Computed values

We ran r2SCAN+rVV10 with HSE06 band edges on the Li_{Be} defect in Cu2BeSiTe4 (space group I-42m) (growth conditions giving the lowest defect formation energy) and found that its defect formation energy E^f for a mid-gap Fermi level is -0.08 eV.

When Zr on Y's site in Y2SiO5 (space group P21/c) (site 4e at 0.03 0.13 0.23, in the growth that favours it most) is calculated with r2SCAN with HSE06 band edges, the defect formation energy E^f for a mid-gap Fermi level is -0.30 eV.

We ran r2SCAN with HSE06 band edges on the N_{S} defect in KAg5S3 (space group P-62c) (6h site at (0.45, 0.22, 0.25), under the most favorable growth conditions for the defect) and found that its defect formation energy E^f for a mid-gap Fermi level is 4.30 eV.

We ran r2SCAN with HSE06 band edges on the V_{F} defect in LiCaTmF6 (space group P42nm) (4c site at fractional coordinates (0.2, 0.2, 0.51), growth optimized for forming this defect) (remark: further charges may be stable) and found that its defect formation energy E^f for a mid-gap Fermi level is -2.02 eV.